Calculated properties

[r²SCAN] Pb2NbSnO6 (lead niobium tin oxide) in P4/mmm: unit-cell volume = 136.3 Å³, number of atoms in the cell = 10, volume per atom = 13.63 Å³
[r²SCAN] ScInSi (scandium indium silicide) in Cmcm: unit-cell volume (Z = 4) = 241.9 Å³
[r2SCAN+D3(BJ)] ordered Ba0.5Sr0.5Ga2 in F-43m: unit-cell volume (24 atoms) = 561.8 Å³, volume per atom = 23.41 Å³
[BLYP] Ta2NiS5 (tantalum nickel sulfide) in Cmcm (remark: it relaxed far from the starting structure): unit-cell volume (32 atoms) = 1354 Å³
[rVV10] AsCTiW in P-6m2: unit-cell volume = 109.4 Å³, number of formula units Z = 2, volume per atom = 13.67 Å³
[r2SCANh] AtCdCu16Ga15S15Se16 in P1: unit-cell volume = 1320 Å³, number of formula units Z = 1
[r²SCAN] Ca3Au4Ga7 intermetallic in Immm: unit-cell volume (28 atoms) = 553.6 Å³, volume per atom = 19.77 Å³
[r²SCAN] ThHfSi (thorium hafnium silicide) in I4/mmm: unit-cell volume (12 atoms) = 282.6 Å³
[r²SCAN] GaN (gallium nitride) in P6_3/mmc: unit-cell volume (4 atoms) = 38.56 Å³
[GGA-PBEsol] La2SbSe in C2/m: unit-cell volume = 243.2 Å³, number of atoms in the cell = 8
[r²SCAN] TaV2 intermetallic in Cmcm: unit-cell volume = 179.0 Å³, number of formula units Z = 4
[GGA-PBEsol] SrTaBr7 (strontium tantalum bromide) in P2_1/m: unit-cell volume = 699.2 Å³, number of formula units Z = 2
[r2SCAN+rVV10] CsBeBN2 in Cc: unit-cell volume (Z = 8) = 569.2 Å³
[r²SCAN] Gd2MgIr2 intermetallic in Immm: unit-cell volume = 212.0 Å³, number of atoms in the cell = 10
[GGA-PBE] GeSiTi in F222: unit-cell volume = 363.9 Å³, number of formula units Z = 8
[r2SCANh] B1 cerium monosulfide: unit-cell volume = 195.9 Å³, number of formula units Z = 4